Simulation summary

r²SCAN+rVV10 run on RbKAgAs in P21/m finished: nearest neighbours (Ag–As) = 2.54 Å, nearest neighbours (K–As) = 3.39 Å, nearest neighbours (Rb–K) = 3.47 Å
r²SCAN run on K3AgPu2O9 in P-3m1 finished: nearest neighbours (Pu–O) = 1.93 Å, nearest neighbours (Ag–O) = 2.32 Å, nearest neighbours (K–O) = 2.95 Å
r²SCAN run on NiTiS2 in Pnma finished: nearest neighbours (Ni–S) = 2.17 Å, nearest neighbours (Ti–S) = 2.42 Å
r²SCAN+rVV10 run on Ba5Sn2Sb6 in Pbam finished: nearest neighbours (Sn–Sb) = 2.85 Å, nearest neighbours (Ba–Sb) = 3.45 Å
r²SCAN run on K4Li2TiGe4O13 in P4nc finished: nearest neighbours (Ti–O) = 1.69 Å, nearest neighbours (Ge–O) = 1.71 Å, nearest neighbours (Li–O) = 1.95 Å, nearest neighbours (K–O) = 2.64 Å
r²SCAN+rVV10 run on Cu2CdI4 in P-42m finished: nearest neighbours (Cu–I) = 2.61 Å, nearest neighbours (Cd–I) = 2.80 Å
r²SCAN+U run on Cu5O2(SeO3)2Cl2 in P21/c finished: nearest neighbours (Se–O) = 1.68 Å, nearest neighbours (Cu–O) = 1.92 Å, nearest neighbours (Cu–Cl) = 2.26 Å
r²SCAN run on Pa3PuN7 in Cmcm finished: nearest neighbours (Pu–N) = 2.14 Å, nearest neighbours (Pa–N) = 2.24 Å
r²SCAN run on CoHf6Cl15 in Im-3m finished: nearest neighbours (Co–Hf) = 2.41 Å, nearest neighbours (Hf–Cl) = 2.53 Å
r²SCAN run on Ca2MnPd7P3 in I-4m2 finished: nearest neighbours (Pd–P) = 2.30 Å, nearest neighbours (Mn–Pd) = 2.78 Å, nearest neighbours (Pd–Pd) = 2.78 Å, nearest neighbours (Ca–P) = 3.04 Å
r²SCAN run on Ag2HgSiS4 in I-42m finished: nearest neighbours (Si–S) = 2.14 Å, nearest neighbours (Ag–S) = 2.54 Å, nearest neighbours (Hg–S) = 2.59 Å
r²SCAN+U+rVV10 run on Cs2PbCrCl6 in I4/m finished: nearest neighbours (Cr–Cl) = 2.41 Å, nearest neighbours (Pb–Cl) = 2.83 Å, nearest neighbours (Cs–Cl) = 3.59 Å
r²SCAN run on ScZr2N2 in Immm finished: nearest neighbours (Zr–N) = 2.24 Å, nearest neighbours (Sc–N) = 2.29 Å
r²SCAN run on Mn3Ni12Cu in P4/mmm finished: nearest neighbours (Ni–Cu) = 2.48 Å, nearest neighbours (Ni–Ni) = 2.48 Å, nearest neighbours (Mn–Ni) = 2.50 Å
r²SCAN+U+rVV10 run on CsWH2Cl8 in P-1 finished: nearest neighbours (H–Cl) = 1.31 Å, nearest neighbours (W–Cl) = 2.32 Å, nearest neighbours (Cs–Cl) = 3.58 Å
r²SCAN+rVV10 run on GaSn5Te6 in C2/m finished: nearest neighbours (Ga–Te) = 3.07 Å, nearest neighbours (Sn–Te) = 3.12 Å